Simulation summary

* Ni2PtZr (P4/mmm): DFT (r2SCAN) unscreened intraband plasma energy 2.42 eV, smallest principal value of unscreened ħω_p 2.16 eV, lowest plasmon energy ħω_pl 14.77 eV, solar absorptance α_s (opaque) 40 %, T_lum (film thickness 10 nm) 10 %, width of the photon-energy range with hyperbolic dispersion 0.00 eV
* AsIn2Pt3 (Cmcm): DFT (r2SCAN) unscreened intraband plasma energy 4.94 eV, smallest principal value of unscreened ħω_p 4.62 eV, lowest plasmon energy ħω_pl 12.34 eV, plasmonic quality factor −ε_1/ε_2 at 633 nm 0.46, solar absorptance α_s (opaque) 36 %, T_lum (film thickness 10 nm) 33 %
* HgO2Pt (R-3m): DFT (r2SCAN) unscreened intraband plasma energy 1.81 eV, smallest principal value of unscreened ħω_p 1.17 eV, lowest plasmon energy ħω_pl 8.61 eV, plasmonic quality factor −ε_1/ε_2 at 633 nm 0.12, solar absorptance α_s (opaque) 58 %, T_lum (film thickness 10 nm) 56 %
* InNSc2Ti (P4/mmm): DFT (r2SCAN) unscreened intraband plasma energy 2.71 eV, smallest principal value of unscreened ħω_p 2.49 eV, lowest plasmon energy ħω_pl 8.67 eV, solar absorptance α_s (opaque) 52 %, T_lum (film thickness 10 nm) 20 %, width of the photon-energy range with hyperbolic dispersion 0.00 eV
* NiSe4Th5 (I4/m): r²SCAN+rVV10 unscreened intraband plasma energy 2.64 eV, smallest principal value of unscreened ħω_p 2.26 eV, lowest plasmon energy ħω_pl 13.54 eV, plasmonic quality factor −ε_1/ε_2 at 633 nm 0.50, solar absorptance α_s (opaque) 46 %, T_lum (film thickness 10 nm) 51 %
* AsSbTi2Zr2 (I4mm): DFT (r2SCAN) unscreened intraband plasma energy 3.30 eV, smallest principal value of unscreened ħω_p 1.93 eV, lowest plasmon energy ħω_pl 18.02 eV, solar absorptance α_s (opaque) 45 %, T_lum (film thickness 10 nm) 26 %, width of the photon-energy range with hyperbolic dispersion 0.00 eV
* Ca4Mg3Zn2 (C2/m): DFT (r2SCAN) unscreened intraband plasma energy 3.81 eV, smallest principal value of unscreened ħω_p 2.98 eV, lowest plasmon energy ħω_pl 10.16 eV, plasmonic quality factor −ε_1/ε_2 at 633 nm 1.4, solar absorptance α_s (opaque) 24 %, T_lum (film thickness 10 nm) 42 %
* Rh2TiY (P4/mmm): DFT (r2SCAN) unscreened intraband plasma energy 4.31 eV, smallest principal value of unscreened ħω_p 4.12 eV, lowest plasmon energy ħω_pl 11.18 eV, solar absorptance α_s (opaque) 44 %, T_lum (film thickness 10 nm) 24 %, width of the photon-energy range with hyperbolic dispersion 0.00 eV
* Al5PdSc6 (Cmmm): DFT (r2SCAN) unscreened intraband plasma energy 2.66 eV, smallest principal value of unscreened ħω_p 2.08 eV, lowest plasmon energy ħω_pl 14.07 eV, plasmonic quality factor −ε_1/ε_2 at 633 nm 0.01, solar absorptance α_s (opaque) 45 %, T_lum (film thickness 10 nm) 23 %
* LaRu2Ta (P4/mmm): DFT (r2SCAN) unscreened intraband plasma energy 5.11 eV, smallest principal value of unscreened ħω_p 4.81 eV, lowest plasmon energy ħω_pl 12.19 eV, plasmonic quality factor −ε_1/ε_2 at 633 nm 0.03, solar absorptance α_s (opaque) 40 %, T_lum (film thickness 10 nm) 22 %
* BaMg6Sn6 (Immm): DFT (r2SCAN) unscreened intraband plasma energy 3.97 eV, smallest principal value of unscreened ħω_p 2.89 eV, lowest plasmon energy ħω_pl 12.25 eV, plasmonic quality factor −ε_1/ε_2 at 633 nm 0.07, solar absorptance α_s (opaque) 34 %, T_lum (film thickness 10 nm) 13 %
* AgCuF4 (I4/mcm): r²SCAN+U unscreened intraband plasma energy 1.33 eV, smallest principal value of unscreened ħω_p 1.24 eV, lowest plasmon energy ħω_pl 1.24 eV, width of the transparency window above the plasmon 0.00 eV, solar absorptance α_s (opaque) 79 %, T_lum (film thickness 10 nm) 88 %
* Ru2VZn (Fm-3m): DFT (r2SCAN) unscreened intraband plasma energy 4.89 eV, lowest plasmon energy ħω_pl 10.58 eV, solar absorptance α_s (opaque) 37 %, T_lum (film thickness 10 nm) 6 %, average interband contribution to Im(ε) in the 800–2500 nm range 14
* NiAuO2 (P63/mmc): r²SCAN+U unscreened intraband plasma energy 4.20 eV, smallest principal value of unscreened ħω_p 3.58 eV, lowest plasmon energy ħω_pl 7.42 eV, solar absorptance α_s (opaque) 55 %, T_lum (film thickness 10 nm) 73 %, width of the photon-energy range with hyperbolic dispersion 0.00 eV
* Ag2SbSe2S (Cmc21): r²SCAN+rVV10 unscreened intraband plasma energy 1.87 eV, smallest principal value of unscreened ħω_p 1.74 eV, lowest plasmon energy ħω_pl 14.94 eV, solar absorptance α_s (opaque) 68 %, T_lum (film thickness 10 nm) 66 %, width of the photon-energy range with hyperbolic dispersion 0.00 eV
* AuNi2Pd3 (P4/mmm): DFT (r2SCAN) unscreened intraband plasma energy 5.99 eV, smallest principal value of unscreened ħω_p 5.42 eV, plasmonic quality factor −ε_1/ε_2 at 633 nm 0.61, solar absorptance α_s (opaque) 29 %, T_lum (film thickness 10 nm) 24 %, width of the photon-energy range with hyperbolic dispersion 0.00 eV